| Compound | Space group | Method | Result |
|---|---|---|---|
| Si2O2NF | Cc, No. 9 | optB86b-vdW | volume of the conventional unit cell 312.0 Å³; number of formula units Z 4; volume per atom 13.00 Å³ |
| CsEuInTe3 | Cmcm | DFT (PBE) | volume of the conventional unit cell (Z = 4) 1036 Å³ |
| CaAl2 | R-3m, No. 166 | WC | volume of the conventional unit cell (hexagonal axes) 211.6 Å³; number of formula units Z 3 |
| Mg3Ta2NbPt6 | Cmmm, No. 65 | DFT-LDA | volume of the conventional unit cell (Z = 2) 368.4 Å³; volume per atom 15.35 Å³ |
| In6Ga2As7N | Pm | DFT (PBEsol) | volume of the conventional unit cell (Z = 1) 397.6 Å³; volume per atom 24.85 Å³ |
| Na3AlGeSe | Ima2 | DFT (PBEsol) | volume of the conventional unit cell 596.2 Å³; number of atoms in the cell 24; volume per atom 24.84 Å³ |
| Y6Sb5 | C2/m, No. 12 | DFT (r2SCAN) | volume of the conventional unit cell (Z = 2) 695.2 Å³; volume per atom 31.60 Å³ |
| CaYFe4Si4 | P4/mmm, No. 123 | DFT (PBEsol) | volume of the conventional unit cell (10 atoms) 146.8 Å³; volume per atom 14.68 Å³ |
| BaSrTi2O6 | Fm-3m, No. 225 | r²SCAN0 | volume of the conventional unit cell (40 atoms) 484.0 Å³ |
| LiLuTe2 | P-3m1, No. 164 | hybrid DFT (HSE06) | volume of the conventional unit cell 110.7 Å³; number of atoms in the cell 4 |
| BaCaScTaO6 | F-43m | hybrid DFT (HSE06) | volume of the conventional unit cell (Z = 4) 536.4 Å³ |
| CoNiGeSi | Pmn21, No. 31 | DFT (PBEsol) | volume of the conventional unit cell 97.81 Å³; number of formula units Z 2 |
| GaSiO3 | P21, No. 4 | DFT (PBEsol) | volume of the conventional unit cell (Z = 4) 299.4 Å³ |
| Sr2Ca6Mn8O21 | P1, No. 1 | r²SCAN+U | volume of the conventional unit cell (37 atoms) 442.1 Å³ |
| SbSe2 | C2/m, No. 12 | rVV10 | volume of the conventional unit cell (24 atoms) 685.8 Å³ |
| TiReB | Cmcm, No. 63 | DFT (PBE) | volume of the conventional unit cell 142.0 Å³; number of atoms in the cell 12 |